At the DFT (r2SCAN) level, TaNb (P21/m) shows an Im ε_inter at ħω = 3 eV of 18 and an Im ε_inter at ħω = 5 eV of 21.
At the hybrid DFT (HSE06) level, Bi2CdI12MgZn (No. 149) shows a calculated minimum direct band gap of 3.25 eV.
At the DFT (r2SCAN) level, As incorporated on the Al site (As_Al) in amorphous Al50N50 (averaged over sites, EF = E_VBM, chemical potentials from black As and fcc Al metal) (remark: the same calculation in HSE06 failed its lab check in oxides; a learned potential made the glass) shows a defect formation energy E_f in the +2 charge state of 2.85 eV, a defect formation energy E_f in the +1 charge state of 3.79 eV, a defect formation energy E_f in the 0 charge state of 4.55 eV and a defect formation energy E_f in the -1 charge state of 7.24 eV.
At the r²SCAN+U level, Ba2CuF14Mo2 (No. 15) shows a Js of 0.12 T.
According to r²SCAN+rVV10, a film of SiO2 (101) [P4_12_12] on Sr4As2O (101), lattice match 2 has a shortest distance across the interface of 1.60 Å.
At the r²SCAN+rVV10 level, Ag2CdGeSSe3 (No. 8) shows a G-modulus of 13 GPa and an elastic modulus of 37 GPa.
According to DFT (r2SCAN), N2RhTi4 (No. 63) has a K0 of 222 GPa.
According to r²SCAN+rVV10, R-3m Bi2Te3(0001) on Fm-3m ThO2(111) has a separation work of 0.320 J/m², a shortest distance across the interface of 3.15 Å and an interfacial dipole shift of 0.112 eV.
At the DFT (r2SCAN) level, La2Zn5Si3 (P-4m2) shows an average Bader charge of La of 1.48 e, an average Bader charge of Zn of -0.28 e and an average Bader charge of Si of -0.52 e.
According to DFT (r2SCAN), BLiO4Si (No. 82) (T = 600 K) has a median mean free path (MFP) of heat-conducting phonons of 16 nm, a median phonon group velocity (heat-carrying modes) of 4.6 km s⁻¹ and a κ-weighted median phonon relaxation time of 3.0 ps.
According to r²SCAN+rVV10, alpha-lead(II) oxide (T = 300 K) has a κL along a of 10 W/m·K, a lattice thermal conductivity κl in the b direction of 10 W/m·K and a κ_lat (c axis) of 1.9 W/m·K. Measurements on PbO (phase not stated) find a thermal conductivity of 2.9 W/(m K) (polycrystal, 311 K) and a thermal conductivity of 2.77 W/(m K) (ceramic, 311 K, not fully dense, bulk density 7.98 g/cm3, high vacuum apparatus).
According to hybrid DFT (HSE06), F6LiRb2Ti (No. 71) has a highest Ti on-site moment magnitude within atom-centered spheres of 0.72 μB.
At the hybrid DFT (HSE06) level, a H interstitial defect (H_i) in lithium hexachloroniobate (No. 148) (remark: further charges may be stable; The perfect crystal gains by a distortion that a defect or a carrier set off in another calculation, so it is probably unstable at 0 K, and these numbers are for the undistorted form) shows a (1+/0) thermodynamic transition level above the valence band edge of 2.60 eV and a (1+/0) thermodynamic transition level below the conduction band edge of 0.53 eV.
According to DFT (r2SCAN), As4Ni4V2Zr (No. 6) has a net magnetization of 0.0 μ_B/atom.
According to DFT (r2SCAN), the (001) surface of RbUO3Cl (P21/m) (ending in Cl over RbO, from the bulk band edges) has a surface ionization energy of 7.1 eV.
At the r²SCAN+rVV10 level, tungsten ditelluride (No. 187) shows a distance to the convex hull of 42 meV atom⁻¹, an atomization energy per atom of 4.54 eV atom⁻¹, a ρ of 9.15 g/cc and a formation enthalpy with spin-orbit coupling of -0.042 eV atom⁻¹. As measured, WTe2 (Pmn21) has a density of 9.43 g/cm³ and a formation enthalpy of -38 kJ/mol (single crystal, 298.15 K, fluorine combustion calorimetry).
According to DFT (r2SCAN), CoFeSi (No. 164) has a ρ of 7.42 g/cc, a signed distance to the hull of all other phases (positive above) of 38 meV atom⁻¹, an atomization energy per atom of 5.03 eV atom⁻¹ and a total density of states (TDOS) at EF of 0.21 per eV per atom.
According to DFT (r2SCAN), Ca2MgNi2 (No. 15) has an Im ε_inter at ħω = 0.5 eV of 69, an Im ε_inter at ħω = 0.75 eV of 49, an Im ε_inter at ħω = 1 eV of 32, an Im ε_inter at ħω = 1.25 eV of 30, an Im ε_inter at ħω = 1.5 eV of 23 and an Im ε_inter at ħω = 2 eV of 15.
According to DFT (r2SCAN), the (001) face of AuBaSn3 (No. 107) (Ba-terminated, with Sn beneath) has a work function Φ of 2.0 eV.
At the r²SCAN with HSE06 band edges level, a N vacancy defect (Vac_N) in Mg3N4SrTi (No. 88) (frac. coords [0.08, 0.08, 0.69], Wyckoff symbol 16f) shows a (0/1-) thermodynamic transition level above the valence band edge of 2.98 eV and a (0/1-) thermodynamic transition level below the conduction band edge of 0.61 eV.
At the r²SCAN+rVV10 shifted to the HSE06 gap level, AuCsSe3Si (No. 12) shows a calculated offset of the absorption onset above the band gap of 0.86 eV, a direct absorption onset at α = 10 μm⁻¹ of 3.76 eV, a 589 nm absorption coefficient due to k-conserving transitions of 0.00 per μm and a photovoltaic efficiency limit of a 0.5 μm film from direct optical transitions of 3.8 %.
According to r²SCAN+rVV10 shifted to the HSE06 gap, C8H16Cl2S2Se (No. 15) has a refractive index in the long-wavelength limit of 1.95, an ε_inf of 3.82, a 589 nm refractive index of 2.04, a long-wavelength Δn of 0.313, a birefringence at a wavelength of 589 nm of 0.401 and an Abbe number of 14.
According to DFT (r2SCAN), Au12CuPd3 (No. 123) has a PDOS(EF) of palladium 4d orbitals per eV per atom of Pd of 0.25, a PDOS(EF) of copper 3d orbitals per eV per atom of Cu of 0.064 and a PDOS(EF) of gold 5d orbitals per eV per atom of Au of 0.14.
According to r²SCAN+U, FeLiO14P4V (No. 1) has a distance to the convex hull of 8 meV atom⁻¹ and a ρ of 3.00 g/cc.
At the hybrid DFT (HSE06) level, GeRu6SiZn4 (No. 12) shows a calculated VBM–CBM gap of 0.0 eV.
According to r²SCAN with spin–orbit coupling, valence-band holes in BaS4SrTi (No. 11) has a thermopower S with 1e+18 carriers/cm³ at 600 K of 707 uV/K, a thermopower S with 1e+19 carriers/cm³ at 600 K of 509 uV/K, a thermopower S with 1e+20 carriers/cm³ at 600 K of 310 uV/K and a thermopower S with 1e+21 carriers/cm³ at 600 K of 117 uV/K.
According to DFT (r2SCAN), GaInTi2 (No. 123) has a number of electrons in occupied 4s states per Ga atom of 1.1, an occupied Ga 4s band center relative to the Fermi level of -6.83 eV, a number of electrons in occupied 4p states per Ga atom of 2.5 and an occupied Ga 4p band center relative to the Fermi level of -3.09 eV.
At the DFT (r2SCAN) level, KO5TaTi (No. 62) shows a mean atomic volume of 15 Å³/atom.
At the DFT (r2SCAN) level, Te in place of Si at the interface of C54-TiSi2(010) on Si(001) (0.67×10¹⁴ per cm²) (remark: a nearly equal site gives another shift; an idealized interface; this method failed its lab check) shows a ΔφBn, doped minus clean interface of 0.00 eV.
According to r²SCAN+U, Ag3FeO8V2 (No. 15) (T = 300 K) has a lattice contribution to the thermal conductivity along a within one grain of size 100 nm of 1.1 W/m·K, a lattice contribution to the thermal conductivity along b within one grain of size 100 nm of 0.93 W/m·K and a lattice thermal conductivity along the c axis within a single 100 nm grain of 0.75 W/m·K.
According to AM05, RhPt3 (P4/mmm) has a formation energy of 0.0 eV atom⁻¹.
According to r²SCAN with spin–orbit coupling, AgCu2Se4V (No. 111) (remark: The undoped crystal's own electrons and holes change the coefficient by 10 μV/K or more up to 10¹⁹ per cm³ at 900 K, and the second set's often at heavier doping and lower temperature too. Those values hang on the gap, and on giving electrons and holes the same relaxation time. r2SCAN usually makes a gap too narrow. HSE06 gives these bands a gap of 1.59 eV) has a Sa (undoped, 600 K) of 435 uV/K, a Sa (undoped, 900 K) of 372 uV/K, an intrinsic Seebeck coefficient along the c axis at 600 K of 685 uV/K and an intrinsic Seebeck coefficient along the c axis at 900 K of 464 uV/K.